First-principles data

We ran r2SCAN+rVV10 on MnSeS (R3m, rhombohedral) (at 300 K) and found that its phonon frequency below which 50% of the heat is carried for a grain size of 100 nm is 86 cm-1 and its phonon frequency below which 90% of the heat is carried for a grain size of 100 nm is 136 cm-1. We ran r2SCAN+U shifted to the HSE06 gap on Mn2Ti3Sn(PO4)6 (R3) and found that its theoretical onset–gap separation (E_onset − E_gap) is 0.04 eV, its direct absorption onset at α = 10 μm⁻¹ is 1.62 eV, its α_direct at λ = 589 nm is 0.00 per μm and its maximum theoretical PV efficiency for a 0.5-micrometer-thick absorber (direct absorption only) is 8.2 %. When CH4N2Se (P-421m) is calculated with HSE06+D3, the m_e* is 1.89 m_0. We ran DFT-r2SCAN on CuTa2O6 (P-1, triclinic) and found that its average on-site force constant of Cu is 187 N/m, its average on-site force constant of Ta is 607 N/m and its average on-site force constant of O is 257 N/m. When AuSnSbTe3 (P21/m) is calculated with r2SCAN+rVV10, the avg. Bader charge (Au) is -0.29 e, the avg. Bader charge (Sn) is 0.73 e, the avg. Bader charge (Sb) is 0.63 e and the avg. Bader charge (Te) is -0.36 e. When RaCd2As2 (P-3m1, trigonal) is calculated with r2SCAN+rVV10, the B_0 is 51 GPa. When the Na2LiGaAs2(130) surface (Cmce, orthorhombic) (Na termination above As, Na, LiGa, As, Na and As, from the bulk band edges) is calculated with DFT-HSE06, the VBM depth below vacuum is 3.37 eV. We ran DFT (LDA) on MgB2SeS3 (Cm) (+0.75% biaxial strain in the (100) plane) and found that its V/N is 17.1 Å³ per atom. When Fr5AgPoO2 (P4/mmm) is calculated with r2SCAN+rVV10 shifted to the HSE06 gap, the long-wavelength index of refraction is 2.02, the ε_inf is 4.07, the 589 nm refractive index is 2.17, the zero-frequency electronic birefringence Δn(0) is 0.065, the birefringence value (Δn) at λ = 589 nm is 0.085 and the direct absorption onset at α = 1 μm⁻¹ is 2.57 eV. We ran DFT-r2SCAN on Mg3NbRh4 (Pmmm, orthorhombic) and found that its resistivity × MFP, worst axis is 25.1 ×10⁻¹⁶ Ω m². When SrCa2(PO4)2 (R-3, rhombohedral) is calculated with G0W0@r2SCAN (with r2SCAN's spin-orbit coupling added), the theoretical spin-orbit-corrected G0W0 minimum direct gap is 9.22 eV and the theoretical energy of the minimum direct gap above E_g in G₀W₀ with SO coupling is 0.35 eV. When a random alloy of GaAs0.893P0.107 (P63mc, hexagonal) is calculated with DFT-HSE06, the theoretical energy gap including spin-orbit interaction is 1.39 eV. When MgGaAlO4 (P4122, tetragonal) is calculated with DFT-r2SCAN, the V/N is 9.7 Å³ per atom. We ran DFT-r2SCAN on Y2Rh3Sb (P63/mmc, hexagonal) and found that its Y 4d PDOS at E_F (states/eV/Y atom) is 0.32, its Rh 4d PDOS at E_F (states/eV/Rh atom) is 0.44, its Sb 5s PDOS at E_F (states/eV/Sb atom) is 0.036 and its Sb 5p PDOS at E_F (states/eV/Sb atom) is 0.36. We ran DFT-r2SCAN on NbNi14Zn (P4/mmm, tetragonal) and found that its heat of formation is -0.06 eV per atom. We ran r2SCAN+rVV10 on Cs4MnAs2S8 (P-1, triclinic) and found that its average Bader volume of Cs is 37.7 Å³, its average Bader volume of Mn is 12.3 Å³, its average Bader volume of As is 13.9 Å³ and its average Bader volume of S is 33.4 Å³. We ran r2SCAN+rVV10 on MgPSeS2 (C2/m, monoclinic) (at 300 K) and found that its frequency at 50% cumulative lattice thermal conductivity is 47 cm-1 and its frequency at 90% cumulative lattice thermal conductivity is 91 cm-1. When BaZr2Se4 (Cmcm, orthorhombic) is calculated with r2SCAN+rVV10, the theoretical electronic band gap is 0.00 eV. We ran r2SCAN+U on Sr2Co(SeO3)3 (P-1) and found that its √⟨u²⟩ per Cartesian component for Sr at 298 K is 0.102 Å, its √⟨u²⟩ per Cartesian component for Co at 298 K is 0.095 Å, its √⟨u²⟩ per Cartesian component for Se at 298 K is 0.094 Å and its √⟨u²⟩ per Cartesian component for O at 298 K is 0.121 Å. We ran DFT-r2SCAN on the Sn3WO6(001) surface (C2/c, monoclinic) and found that its surface energy per unit area is 0.14 J m⁻². When perovskite BaHfS3 is calculated with r2SCAN + spin-orbit coupling, the Seebeck coefficient S of the undoped material at 900 K is -659 μV/K. When BaSr2InN (P4/mmm, tetragonal) is calculated with r2SCAN+rVV10, the resistivity × MFP, worst axis is 69.2 ×10⁻¹⁶ Ω m². We ran r2SCAN+rVV10 and r2SCAN on ZrSeS (P3m1, trigonal) (remark: signs depend on the cell's orientation) and found that its piezoelectric charge constant (d15) is -5.4 pC/N, its piezoelectric charge constant (d22) is -2.5 pC/N, its piezoelectric charge constant (d31) is -0.4 pC/N and its piezoelectric charge constant (d33) is 0.0 pC/N. We ran r2SCAN+rVV10 on SiSeS (Cmmm) and found that its √⟨u²⟩ per Cartesian component for Si at 298 K is 0.129 Å, its √⟨u²⟩ per Cartesian component for Se at 298 K is 0.143 Å and its √⟨u²⟩ per Cartesian component for S at 298 K is 0.143 Å.